formula, symmetry, functional, remark, result
MnPS₃, C2/m, rev-vdW-DF2, not the ground state, unit cell volume (Z = 4) 401.8 Å³; volume per atom 20.09 Å³
CsRb2KW2O8, P-3m1, DFT (r2SCAN), -, unit cell volume 292.9 Å³; number of atoms in the cell 14
Si2CP4, Aea2, DFT (r2SCAN), -, volume of the conventional unit cell 588.9 Å³; number of formula units Z 4; volume per atom 21.03 Å³
Fe₂CrBr₆, P2₁/c, r2SCAN+U+rVV10, -, conventional cell volume 460.6 Å³; number of formula units Z 2
In₂AlN₃, Cmc2₁, DFT (PBEsol), -, cell volume V 325.5 Å³; number of atoms in the cell 24; volume per atom 13.56 Å³
Li₅AgHg₃Sb₄, P4̄3m, r2SCAN+rVV10, -, unit cell volume (13 atoms) 286.8 Å³
CaLa₃Pt₂, Pmc2₁, DFT (PBEsol), -, unit cell volume 327.9 Å³; number of formula units Z 2
HfSTe, F-43m, DFT (PBEsol), -, unit-cell volume (Z = 16) 1280 Å³
LiCrSnO₄, Imma, DFT (r2SCAN), -, unit cell volume 313.6 Å³; number of atoms in the cell 28
Cu₂Al₃, P3̄m1, MACE-MPA-0 (machine-learned potential), -, cell volume V 74.16 Å³; number of formula units Z 1
WMoS2Te2, P3m1, rVV10, -, cell volume V 134.3 Å³; number of atoms in the cell 6
AlAsSiSe, P3m1, PBEsol+D3(BJ), -, cell volume V 89.48 Å³; number of formula units Z 1